First-principles data

Task: estimate the BEEF-vdW result for orthorhombic MgCuZn2 in Cmmm.
Answer: cell volume per atom 16 Å³ per atom

Task: estimate the r2SCAN+rVV10 result for monoclinic ZrNbTe4 in P2/m.
Answer: cell volume per atom 29 Å³ per atom

Q: What does r2SCAN give for BaCaGe2O6 in Fm-3m?
A: The cell volume per atom is 11 Å³ per atom.

Task: estimate the r2SCAN+rVV10 result for 1T-zirconium(IV) telluride in P-3m1.
Answer: cell volume per atom 31 Å³ per atom